First-principles data

| Compound | Space group | System | Method | Mean surface energy of the equilibrium shape, from slabs that a learned potential relaxed and DFT didn't [J/m²] | Share of the equilibrium shape on its main form of face, from slabs that a learned potential relaxed and DFT didn't [%] | Flatness of the equilibrium shape, from slabs that a learned potential relaxed and DFT didn't | Elongation of the equilibrium shape, from slabs that a learned potential relaxed and DFT didn't | Sphericity of the equilibrium shape, from slabs that a learned potential relaxed and DFT didn't | Share of the equilibrium shape on {001}, from slabs that a learned potential relaxed and DFT didn't [%] |
|---|---|---|---|---|---|---|---|---|---|
| KNOTi | #129 | face: (0 0 1) | a learned potential, on slabs that it relaxed and DFT didn't | 0.59 | 64 | 3.27 | 1 | 0.70 | 64 |